Simulation summary

| formula | symmetry | functional | volume of the conventional unit cell [Å³] | number of formula units Z |
|---|---|---|---|---|
| Ba15 O32 Sn8 Sr1 | Cm | r2SCANh | 1816 | 2 |